| compound | theory | remark | result | observed |
|---|---|---|---|---|
| Li/Cd$_2$SeTe(001) interface | r2SCAN with HSE06 band edges | this method failed a lab check: a barrier's change between two contacts on one III–V crystal; this method failed a lab check: a barrier's change between two nitrides or other such compounds on Si or Ge | n-type SBH -0.65 eV; p-type SBH 1.74 eV | - |
| ZrCr$_2$/AlN(0001) interface | r2SCAN with HSE06 band edges | this method failed its lab check | n-type SBH 2.96 eV; p-type SBH 2.65 eV | - |
| amorphous B$_{0.6}$Al$_{0.4}$O$_{1.5}$/InP gate stack | r2SCAN with hybrid band edges | a learned potential made the glass; this method failed its lab check | conduction band offset (insulator relative to the semiconductor) 4.409 eV; valence band offset (barrier for holes) 3.082 eV | - |
| HfW2 on c-BN(001) | r2SCAN with HSE06 band edges | this method failed its lab check | n-type SBH 3.51 eV; p-type SBH 2.27 eV | - |
| fcc Au(100)/tetragonal BaTe$_3$(001), fit 3 | r2SCAN+rVV10 with HSE06 band edges | this method failed a lab check: a barrier's change between two metals on one substrate | n-type SBH 0.292 eV; p-type SBH 1.09 eV | - |
| Pt$_3$Sn(111) coating on α-cristobalite-structured SiO$_2$(001) | r2SCAN+rVV10 with HSE06 band edges | - | n-type SBH 4.20 eV | - |
| C49 ZrSi$_2$(021)/cubic Mg$_2$Sn(111) | r2SCAN+rVV10 with HSE06 band edges | this method failed a lab check: a barrier's change between two metals on one substrate | n-type SBH -0.02 eV; p-type SBH 0.06 eV | - |
| fcc Rh(100)/cubic SrO(100) | r2SCAN+rVV10 with HSE06 band edges | this method failed a lab check: a barrier's change between two metals on one substrate | n-type SBH 1.64 eV; p-type SBH 3.13 eV | - |
| amorphous Al0.6Mg0.4O0.95N0.24 on 4H-SiC | r2SCAN with hybrid band edges | a learned potential made the glass; this method failed a lab check: barrier for electrons | conduction band offset (insulator relative to the semiconductor) 0.314 eV | - |
| ScIn$_3$/AlN(0001) interface | r2SCAN with HSE06 band edges | this method failed its lab check | n-type SBH 2.43 eV; p-type SBH 3.18 eV | - |
| Fm-3m TiN(100) on I-4 ZnAl2Se4(100) | r2SCAN+rVV10 with HSE06 band edges | this method failed a lab check: a barrier's change between two metals on one substrate | n-type SBH 0.09 eV; p-type SBH 3.14 eV | - |
| tetragonal Hf$_2$Ge(112)/hexagonal BeO(0001)A | r2SCAN+rVV10 with HSE06 band edges | this method failed a lab check: a barrier's change between two metals on one substrate | n-type SBH 4.75 eV; p-type SBH 4.85 eV | - |
| Ir(111) coating on LaInO$_3$(100) | r2SCAN+rVV10 with HSE06 band edges | - | n-type SBH 1.86 eV | - |
| hexagonal WN(10$\bar{1}$0)/orthorhombic Sr$_3$P$_4$(110) | r2SCAN+rVV10 with HSE06 band edges | this method failed a lab check: a barrier's change between two metals on one substrate | n-type SBH 0.78 eV; p-type SBH 0.72 eV | - |
| P6/mmm LaCu2(10-10) on Pn-3m Ag2O(110) | r2SCAN+rVV10 with HSE06 band edges | this method failed a lab check: a barrier's change between two metals on one substrate | n-type SBH 0.06 eV; p-type SBH 0.97 eV | - |
| Pd(111) coating on NaCl(110) | r2SCAN+rVV10 with HSE06 band edges | - | n-type SBH 3.05 eV | - |
| Zr3Ga2 on diamond(001) | r2SCAN with HSE06 band edges | this method failed its lab check | n-type SBH 3.85 eV; p-type SBH 1.44 eV | - |
| fcc Ag(110)/perovskite LaRhO$_3$(001) | r2SCAN+rVV10 with HSE06 band edges | this method failed a lab check: a barrier's change between two metals on one substrate | n-type SBH 1.12 eV; p-type SBH 1.03 eV | - |
| cubic TiN(100)/tetragonal LiOH(001) | r2SCAN+rVV10 with HSE06 band edges | this method failed a lab check: a barrier's change between two metals on one substrate | n-type SBH 1.81 eV; p-type SBH 4.38 eV | - |
| Ni(111) on InTaO4(−111) (wolframite structure) | r2SCAN+rVV10 with HSE06 band edges | - | n-type SBH 2.06 eV | - |
| fcc Al(100)/cubic C(100) | r2SCAN+rVV10 with HSE06 band edges | this method failed a lab check: a barrier's change between two metals on one substrate | n-type SBH 4.57 eV; p-type SBH 0.737 eV | Al on C (diamond): Schottky barrier for holes 1.9 eV (single crystal, chemically cleaned surface, C-V) |
| Cu(111)–single-layer ZrNCl interface | r2SCAN+rVV10 with HSE06 band edges | this method failed a lab check: a barrier's change between two contacts, against spectra | n-type SBH 0.194 eV; p-type SBH 2.69 eV | - |
| YTe/6H-SiC(000$\bar{1}$) interface | r2SCAN with HSE06 band edges | this method failed its lab check | n-type SBH 2.03 eV; p-type SBH 0.88 eV | - |
| Zn on ZnSe(001) | r2SCAN with HSE06 band edges | this method failed a lab check: a barrier's change between two contacts on one III–V crystal; this method failed a lab check: a barrier's change between two nitrides or other such compounds on Si or Ge | n-type SBH 0.636 eV; p-type SBH 1.65 eV | Zn on ZnSe: Schottky barrier for electrons 0.85 eV ((001) face, laterally homogeneous contact) |